{"formula": "hcp zirconium", "xc": "r²SCAN", "unit-cell volume (2 atoms) [Å³]": 47.03}
{"formula": "Y3Pt3BiSb2", "sg": "I-4m2", "xc": "PBE", "unit-cell volume [Å³]": 443.5, "number of atoms in the cell": 18}
{"formula": "Ga1 Sb1 Se1 Te2", "sg": "Imm2", "xc": "PBE", "unit-cell volume [Å³]": 560.7, "number of formula units Z": 4}
{"formula": "ScSeF", "sg": "P63mc", "xc": "PBEsol", "unit-cell volume (6 atoms) [Å³]": 103.5, "volume per atom [Å³]": 17.24}